First-principles data

| Compound | Symmetry | Functional | Unit cell volume (Z = 2) [Å³] |
|---|---|---|---|
| Cu6SrAs4 | I4/mmm, No. 139 | r2SCAN meta-GGA | 366.7 |